When the GaAs₁₋ₓSbₓ (x = 0.0625)/AlP₁₋ₓSbₓ (x = 0.3125) interface, (001) orientation, at the in-plane lattice constant of GaAs is calculated with HSE06 with spin–orbit coupling, the E_c(second layer) - E_c(first layer) is 0.003 eV, the E_v(first layer) - E_v(second layer) is 0.288 eV, the theoretical E_g(first layer) is 1.133 eV and the theoretical E_g(second layer) is 1.424 eV.